{"formula": "HgB2S2", "sg": "P-3m1, #164", "case": "element: Hg", "xc": "a learned potential, harmonic, at constant volume, without any electrons' part, on a structure that the potential relaxed and DFT didn't", "harmonic heat capacity at 298 K by a learned potential [J/(mol K)]": 87.0}
{"formula": "a-Al0.54Y0.24Si0.17B0.05O1.58", "xc": "r²SCAN+rVV10", "remark": "a learned potential made the glass", "vibrational entropy at 300 K [k_B per atom]": 1.83, "zero-point energy [meV/atom]": 88.5}